* hexagonal Zr<sub>3</sub>IrAl<sub>3</sub>Si<sub>2</sub> (P-62m, hexagonal): r2SCAN meta-GGA states at Fermi level with spin-orbit coupling 0.53 per eV per atom, cohesive energy with spin-orbit coupling 5.65 eV/atom
* monoclinic Sr<sub>2</sub>CrPaS<sub>6</sub> (P2<sub>1</sub>/c, monoclinic): r2SCAN meta-GGA rms displacement along one axis at 298 K (Sr) 0.111 Å, rms displacement along one axis at 298 K (Cr) 0.077 Å, rms displacement along one axis at 298 K (Pa) 0.071 Å, rms displacement along one axis at 298 K (S) 0.100 Å